* SrLaIn2 (P4/mmm): r²SCAN electrons per atom (filled shells, In 5p) 2.3, band centre from the Fermi level (filled shells, In 5p) -1.34 eV
* tetragonal VPd6Te (P4/mmm, #123): r²SCAN electrons per atom (filled shells, V 3d) 3.6, band centre from the Fermi level (filled shells, V 3d) -1.91 eV, electrons per atom (filled shells, Pd 4d) 9.3, band centre from the Fermi level (filled shells, Pd 4d) -2.89 eV, electrons per atom (filled shells, Te 5s) 1.8, band centre from the Fermi level (filled shells, Te 5s) -12.33 eV
* triclinic ZnVP2O7 (P-1, #2): r²SCAN+U electrons per atom (filled shells, Zn 3d) 10, band centre from the valence band top (filled shells, Zn 3d) -7.24 eV, electrons per atom (filled shells, V 3d) 3.4, band centre from the valence band top (filled shells, V 3d) -0.72 eV, electrons per atom (filled shells, P 3p) 1.0, band centre from the valence band top (filled shells, P 3p) -8.17 eV
* tetragonal Y2RhIn (P4/mmm, #123): r²SCAN electrons per atom (filled shells, In 5p) 2.3, band centre from the Fermi level (filled shells, In 5p) -2.13 eV
* Mn2Fe4Al2C (P4/mmm): r²SCAN electrons per atom (filled shells, C 2p) 3.5, band centre from the Fermi level (filled shells, C 2p) -5.33 eV
* Co8RuS8 (Fm-3m): r²SCAN electrons per atom (filled shells, Co 3d) 7.9, band centre from the Fermi level (filled shells, Co 3d) -2.04 eV, electrons per atom (filled shells, Ru 4d) 7.1, band centre from the Fermi level (filled shells, Ru 4d) -2.61 eV, electrons per atom (filled shells, S 3p) 4.4, band centre from the Fermi level (filled shells, S 3p) -5.45 eV
* rhombohedral BaAl2O(BO3)2 (R32, #155): r²SCAN electrons per atom (filled shells, Ba 5p) 5.9, band centre from the valence band top (filled shells, Ba 5p) -10.31 eV, electrons per atom (filled shells, Al 3p) 0.7, band centre from the valence band top (filled shells, Al 3p) -3.39 eV, electrons per atom (filled shells, B 2p) 1.1, band centre from the valence band top (filled shells, B 2p) -4.47 eV
* tetragonal BaIr2GaB (I4mm, #107): r²SCAN electrons per atom (filled shells, Ba 5p) 5.9, band centre from the Fermi level (filled shells, Ba 5p) -13.62 eV, electrons per atom (filled shells, Ir 5d) 8.0, band centre from the Fermi level (filled shells, Ir 5d) -2.99 eV, electrons per atom (filled shells, Ga 4s) 1.4, band centre from the Fermi level (filled shells, Ga 4s) -6.28 eV
* Pt6ZnBi (P4/mmm): r²SCAN electrons per atom (filled shells, Bi 6p) 2.9, band centre from the Fermi level (filled shells, Bi 6p) -5.52 eV
* orthorhombic MoMnCo6 (Pmm2, #25): r²SCAN electrons per atom (filled shells, Mo 4d) 5.5, band centre from the Fermi level (filled shells, Mo 4d) -3.12 eV, electrons per atom (filled shells, Mn 3d) 5.7, band centre from the Fermi level (filled shells, Mn 3d) -2.91 eV, electrons per atom (filled shells, Co 3d) 7.8, band centre from the Fermi level (filled shells, Co 3d) -2.54 eV
* tetragonal Cs2OsCl4F2 (I4/mmm, #139): r²SCAN+rVV10 electrons per atom (filled shells, F 2p) 5.5, band centre from the valence band top (filled shells, F 2p) -5.44 eV
* Hf2Zn2In (P4/mbm): r²SCAN electrons per atom (filled shells, In 5p) 3.0, band centre from the Fermi level (filled shells, In 5p) -3.25 eV